When LaRhSb (Pnma) is measured, the Sommerfeld coefficient is 7.71 mJ/(mol K²). According to r2SCAN+rVV10, LaRhSb in I41md has an energy above the ground-state hull of 19 meV atom⁻¹, a cohesive energy per atom of 5.37 eV atom⁻¹, a DOS at E_F of 0.50 per eV per atom, an unrenormalized Sommerfeld coefficient γ_0 of 3.51 mJ/(mol K²), a calculated density of 8.10 g/cm^3 and a formation energy per atom including spin-orbit coupling of -1.085 eV atom⁻¹.
According to PBEsol+DMFT at 600 K with a fixed double counting, ζ-Fe2N-type W2C has a smaller of the magnetic-ion shares of the valence and conduction band edge states in DMFT, taken as 0 when no gap exists or a wide band sets it of 0.00 % and an electronic heat capacity coefficient by DMFT of 3.69 mJ/(mol K²).
According to PBEsol+DMFT, Co2PdCu3Sn2 in Fmmm has an electronic specific heat coefficient of 26.872 mJ/(mol K²).
At the r2SCAN, harmonic, at constant volume level, Sc4Si3Se in Cmcm shows a C_V(298 K) from r2SCAN harmonic phonons of 177.6 J/(mol K).
According to DFT-r2SCAN, SrAu2F8 in I-4 has a vibrational entropy S_vib at T = 50 K of 52 J/(mol K), a vibrational entropy S_vib at T = 100 K of 123 J/(mol K), a vibrational entropy S_vib at T = 200 K of 241 J/(mol K), a vibrational entropy S_vib at T = 298 K of 328 J/(mol K), a vibrational entropy S_vib at T = 600 K of 502 J/(mol K) and a vibrational entropy S_vib at T = 1000 K of 637 J/(mol K).
According to DFT-r2SCAN, SrMg2In2 in I4/mmm has an energy above the ground-state hull of 0.0 meV atom⁻¹, a cohesive energy per atom of 2.38 eV atom⁻¹, a DOS at E_F of 0.53 per eV per atom, an unrenormalized Sommerfeld coefficient γ_0 of 6.30 mJ/(mol K²) and a calculated density of 4.32 g/cm^3.
In the lab, Ti3AlC2 (P63/mmc) shows a band gap of 0 eV (MAX phase, a metal, no gap) and a Sommerfeld coefficient of 4.5 mJ/(mol K²) (MAX phase, low-temperature heat capacity). According to PBEsol+DMFT at 600 K with a fixed double counting, paramagnetic, Ti3AlC2 in P63/mmc has a computed paramagnetic-phase band gap from dynamical mean-field theory of 0.0 eV, a DMFT mass renormalization of 1.11, a Sommerfeld coefficient γ per formula unit from DMFT of 4.6 mJ/(mol K²), a largest DMFT instantaneous local moment m_inst along the spin quantisation axis of 1.53 μ_B and a DMFT long-time local moment along one axis in the paramagnetic state, maximum over sites of 0.07 μ_B.
At the DFT-r2SCAN level, Ba2CoAuN in P4/mmm shows an energy above the ground-state hull of 35 meV atom⁻¹, a cohesive energy per atom of 4.02 eV atom⁻¹, a DOS at E_F of 0.44 per eV per atom, an unrenormalized Sommerfeld coefficient γ_0 of 5.15 mJ/(mol K²), a calculated density of 7.59 g/cm^3 and a formation energy per atom including spin-orbit coupling of -0.607 eV atom⁻¹.
At the DFT-r2SCAN level, Mg3MnNi2 in Fd-3m shows an energy above the ground-state hull of 0.0 meV atom⁻¹, a cohesive energy per atom of 3.11 eV atom⁻¹, a DOS at E_F of 0.55 per eV per atom, an unrenormalized Sommerfeld coefficient γ_0 of 7.80 mJ/(mol K²) and a calculated density of 4.33 g/cm^3.
At the DFT-r2SCAN level, Mg5AgSn4 in P4/mmm shows an energy above the ground-state hull of 112 meV atom⁻¹, a cohesive energy per atom of 2.54 eV atom⁻¹, a DOS at E_F of 0.37 per eV per atom, an unrenormalized Sommerfeld coefficient γ_0 of 8.8 mJ/(mol K²), a calculated density of 5.21 g/cm^3 and a formation energy per atom including spin-orbit coupling of -0.090 eV atom⁻¹.
According to harmonic phonons (r2SCAN+U, with PBEsol+U's Born charges), MgMnO2 in R-3m has a harmonic lattice specific heat at T = 298 K at the r²SCAN+U level of 80.0 J/(mol K).
According to DFT-r2SCAN, ScTi2Al in Cmcm has an energy above the ground-state hull of 76 meV atom⁻¹, a cohesive energy per atom of 4.47 eV atom⁻¹, a DOS at E_F of 0.76 per eV per atom, an unrenormalized Sommerfeld coefficient γ_0 of 7.20 mJ/(mol K²) and a calculated density of 3.66 g/cm^3.
At the PBEsol+DMFT level, Ni2TeSe3S3 in P-31m (2 + 2 superlattice) shows an electronic specific heat coefficient of 15.291 mJ/(mol K²).
According to DFT-PBEsol, GeSSe in I212121 has a min. optical phonon freq. at Γ (imag. as negative) of 48.05 cm-1, an average high-frequency dielectric constant of 7.074, an isotropically averaged linear thermal expansion coefficient (TEC) at 300 K of 13.22 ppm/K, a mode-averaged Grüneisen parameter at T = 300 K of 0.461, a C_P(T = 300 K) of 68.82 J/(mol K) and an entropy S at T = 298.15 K of 103.41 J/(mol K).
At the r2SCAN+U level, CuMn2(PO4)3 in P-1 shows a vibrational entropy S_vib at T = 50 K of 20 J/(mol K), a vibrational entropy S_vib at T = 100 K of 70 J/(mol K), a vibrational entropy S_vib at T = 200 K of 187 J/(mol K), a vibrational entropy S_vib at T = 298 K of 290 J/(mol K), a vibrational entropy S_vib at T = 600 K of 531 J/(mol K) and a vibrational entropy S_vib at T = 1000 K of 740 J/(mol K).
At the DFT-r2SCAN level, PdAg4Sn in C2/m shows an energy above the ground-state hull of 98 meV atom⁻¹, a cohesive energy per atom of 3.21 eV atom⁻¹, a DOS at E_F of 0.32 per eV per atom, an unrenormalized Sommerfeld coefficient γ_0 of 4.50 mJ/(mol K²), a calculated density of 10.28 g/cm^3 and a formation energy per atom including spin-orbit coupling of -0.067 eV atom⁻¹.